According to r2SCAN+rVV10, C<sub>16</sub>H<sub>20</sub>N<sub>4</sub>O<sub>4</sub> [P-1] has an elastic constant (C11) of 19.4 GPa, an elastic constant (C12) of 8.6 GPa, an elastic constant (C13) of 15.3 GPa, an elastic constant (C22) of 21.1 GPa, an elastic constant (C23) of 14.4 GPa and an elastic constant (C33) of 43.1 GPa. At the r2SCAN+rVV10 level, AgHg<sub>2</sub>InS<sub>4</sub> [Cm] shows an elastic constant (C11) of 77.8 GPa, an elastic constant (C12) of 44.7 GPa, an elastic constant (C13) of 48.6 GPa, an elastic constant (C22) of 76.0 GPa, an elastic constant (C23) of 46.8 GPa and an elastic constant (C33) of 70.4 GPa. At the DFT-r2SCAN level, Sc<sub>3</sub>O [P6<sub>3</sub>22] shows an elastic constant (C11) of 157 GPa, an elastic constant (C12) of 65.1 GPa, an elastic constant (C13) of 46.4 GPa, an elastic constant (C33) of 190 GPa and an elastic constant (C44) of 48.6 GPa. According to DFT-r2SCAN, SrPd8P2 [C2/m] has an elastic constant (C46) of -8.5 GPa. At the DFT-r2SCAN level, Zr6RhZn5 [Immm] shows an elastic constant (C11) of 192 GPa, an elastic constant (C12) of 106 GPa, an elastic constant (C13) of 68.1 GPa, an elastic constant (C22) of 155 GPa, an elastic constant (C23) of 106 GPa and an elastic constant (C33) of 193 GPa. At the r2SCAN+rVV10 level, orthorhombic germanium(II) telluride shows an elastic constant (C11) of 82.7 GPa, an elastic constant (C12) of -6.2 GPa, an elastic constant (C13) of -20.0 GPa, an elastic constant (C22) of 106 GPa, an elastic constant (C23) of 39.6 GPa and an elastic constant (C33) of 65.4 GPa. At the DFT-r2SCAN level, ScZnAlGe2 [P3m1] shows an elastic constant (C11) of 162 GPa, an elastic constant (C12) of 55.1 GPa, an elastic constant (C13) of 40.5 GPa, an elastic constant (C33) of 149 GPa, an elastic constant (C44) of 43.1 GPa and an elastic constant (C14) of 7.3 GPa. According to DFT-r2SCAN, V<sub>3</sub>MoRu<sub>2</sub> [P4/mmm] has an elastic constant (C11) of 432 GPa, an elastic constant (C12) of 174 GPa, an elastic constant (C13) of 163 GPa, an elastic constant (C33) of 428 GPa, an elastic constant (C44) of 97.3 GPa and an elastic constant (C66) of 97.7 GPa. At the DFT-r2SCAN level, AgAlMo2O8 [C2/c, monoclinic] shows an elastic constant (C46) of 5.1 GPa. According to DFT-r2SCAN, Sc<sub>3</sub>Rh<sub>2</sub>Ge<sub>4</sub> [C2/m] has an elastic constant (C44) of 50.0 GPa, an elastic constant (C55) of 56.8 GPa, an elastic constant (C66) of 73.7 GPa, an elastic constant (C15) of -0.6 GPa, an elastic constant (C25) of -6.7 GPa and an elastic constant (C35) of -44.0 GPa. At the DFT-r2SCAN level, ZrFeCo4 [F-43m] shows an elastic constant (C11) of 238 GPa, an elastic constant (C12) of 156 GPa and an elastic constant (C44) of 105 GPa. At the r2SCAN+U level, SrMnP2O7 [P21/c] shows an elastic constant (C44) of 30.5 GPa, an elastic constant (C55) of 41.7 GPa, an elastic constant (C66) of 42.2 GPa, an elastic constant (C15) of 8.7 GPa, an elastic constant (C25) of 10.1 GPa and an elastic constant (C35) of 3.5 GPa. According to DFT-r2SCAN, K<sub>2</sub>Mn<sub>3</sub>S<sub>4</sub> [P2/c] has an elastic constant (C46) of -5.9 GPa. At the DFT-r2SCAN level, CaNi<sub>4</sub>B [P6/mmm] shows an elastic constant (C11) of 225 GPa, an elastic constant (C12) of 107 GPa, an elastic constant (C13) of 101 GPa, an elastic constant (C33) of 296 GPa and an elastic constant (C44) of 65.6 GPa. At the r2SCAN+U+rVV10 level, FeSb<sub>2</sub>F<sub>12</sub> [P-1] shows an elastic constant (C45) of 2.5 GPa, an elastic constant (C46) of -3.0 GPa and an elastic constant (C56) of -4.5 GPa. According to DFT-r2SCAN, NiZn<sub>15</sub> [P-6m2] has an elastic constant (C11) of 157 GPa, an elastic constant (C12) of 69.6 GPa, an elastic constant (C13) of 80.6 GPa, an elastic constant (C33) of 169 GPa and an elastic constant (C44) of 67.8 GPa. According to DFT-r2SCAN, GaAl<sub>2</sub>As<sub>3</sub> [Cc] has an elastic constant (C46) of -12.8 GPa. According to r2SCAN+U, Mg<sub>2</sub>NiIrO<sub>6</sub> [P2<sub>1</sub>/c] has an elastic constant (C46) of -0.1 GPa. At the DFT-r2SCAN level, Sr<sub>2</sub>Bi<sub>2</sub>O<sub>5</sub> [P2<sub>1</sub>/c] shows an elastic constant (C11) of 109 GPa, an elastic constant (C12) of 49.3 GPa, an elastic constant (C13) of 18.3 GPa, an elastic constant (C22) of 128 GPa, an elastic constant (C23) of 53.7 GPa and an elastic constant (C33) of 93.8 GPa. According to DFT-r2SCAN, CaMgPtIn [Cmc21] has an elastic constant (C11) of 89.8 GPa, an elastic constant (C12) of 46.7 GPa, an elastic constant (C13) of 61.5 GPa, an elastic constant (C22) of 89.6 GPa, an elastic constant (C23) of 42.0 GPa and an elastic constant (C33) of 96.9 GPa. At the r2SCAN+U level, stillwellite (CeSiBO<sub>5</sub>) [P3<sub>1</sub>] shows an elastic constant (C15) of 1.6 GPa. At the DFT-r2SCAN level, CuZnF<sub>5</sub> [P2<sub>1</sub>/c] shows an elastic constant (C44) of 24.2 GPa, an elastic constant (C55) of 29.7 GPa, an elastic constant (C66) of 15.8 GPa, an elastic constant (C15) of 4.8 GPa, an elastic constant (C25) of 19.4 GPa and an elastic constant (C35) of -9.7 GPa. According to DFT-r2SCAN, TaCoRuZn [F-43m] has an elastic constant (C11) of 325 GPa, an elastic constant (C12) of 166 GPa and an elastic constant (C44) of 124 GPa. According to DFT-r2SCAN, PdSiSb [P2<sub>1</sub>/c] has an elastic constant (C46) of 2.0 GPa.